Computed values

PBE+D3(BJ) run on Zn2PI (P3m1) finished: unit cell volume = 101.1 Å³, number of formula units Z = 1